monoclinic C<sub>6</sub>H<sub>4</sub>CaN<sub>2</sub>O<sub>5</sub> [P2<sub>1</sub>/c] | r2SCAN+rVV10 | calcium electric field gradient (V<sub>zz</sub>) -1.52 ×10²¹ V/m² | Ca quadrupolar asymmetry parameter η<sub>Q</sub> 0.94 | magnitude of the Ca quadrupole coupling constant 1.50 MHz | maximum calcium nuclear quadrupole resonance (NQR) frequency 0.290 MHz
triclinic C<sub>15</sub>H<sub>14</sub>CoN<sub>2</sub>O<sub>4</sub> [P-1] | r2SCAN+rVV10 | second-order elastic constant C<sub>44</sub> 9.3 GPa | second-order elastic constant C<sub>55</sub> 29.4 GPa | second-order elastic constant C<sub>66</sub> 9.4 GPa | second-order elastic constant C<sub>14</sub> -4.3 GPa | second-order elastic constant C<sub>15</sub> 15.0 GPa | second-order elastic constant C<sub>16</sub> -1.8 GPa